Computed values

| formula | symmetry | theory | unit cell volume [Å³] | number of atoms in the cell |
|---|---|---|---|---|
| CoN2 | P-3m1 | rev-vdW-DF2 | 25.35 | 3 |